Q: What does r2SCAN+rVV10 with HSE06 band edges give for a rubidium tetrachlorozincate (011)/magnesium telluride (101̄0) junction, coincidence cell 2?
A: The valence band offset of the film with respect to the substrate is -2.91 eV and the conduction band offset of the film with respect to the substrate is -0.0619 eV.